First-principles data

B4PAsSb2 (space group R3m, #160) by DFT-r2SCAN => volume of the conventional unit cell (hexagonal axes, Z = 3) 368.6 Å³
CdZnTe2 (space group P3m1, #156) by bond-order (force field) => unit-cell volume 122.8 Å³, number of formula units Z 1
La3Mg3Ni2Au (space group P-6) by DFT-r2SCAN => unit cell volume 210.1 Å³, number of formula units Z 1
Sr12Ag3Pt (space group R-3, #148) by MACE-MPA-0 (machine-learned potential) => cell volume V (hexagonal axes, 48 atoms) 2207 Å³
TiSbSe (space group Immm, #71) by PET-MAD-S 1.6 (machine-learned potential) => volume of the conventional unit cell (Z = 4) 256.1 Å³
Cs3SO4F (space group P-43m, #215) by SevenNet-l3i5 (machine-learned potential) => unit cell volume (Z = 1) 217.5 Å³
ordered La2In2Se0.5S0.5 (space group C2/m, #12) by DFT-r2SCAN => cell volume V 576.6 Å³, number of atoms in the cell 20
Pt4NiCu3 (space group P4/mmm, #123) by DFT-PBEsol => unit cell volume (8 atoms) 105.3 Å³, volume per atom 13.17 Å³
NaGa2AlF6 (space group Fm-3m, #225) by DFT-r2SCAN => unit cell volume (Z = 4) 531.6 Å³
Sr8CaCu4Re3O24 (space group Pm-3m) by r2SCAN+U => unit cell volume 510.4 Å³, number of formula units Z 1
rutile-type ZrO2 (space group P42/mnm) by PET-MAD-S 1.6 (machine-learned potential) => unit cell volume 77.17 Å³, number of formula units Z 2
La4Pb3GeO4 (space group I4mm) by DFT-PBEsol => cell volume V (Z = 2) 546.7 Å³
ScAl (space group Cmcm) by DFT-r2SCAN => volume of the conventional unit cell (Z = 4) 161.0 Å³, volume per atom 20.13 Å³
CuGeP2 (space group I-42d, #122) by vdW-DF3-opt2 => unit cell volume (16 atoms) 299.6 Å³
vanadium disilicide (space group Cmcm, #63) by DFT-PBEsol => unit cell volume (Z = 4) 152.8 Å³
RaSrO2 (space group R-3m) by DFT-r2SCAN => unit cell volume (hexagonal axes) 242.2 Å³, number of atoms in the cell 12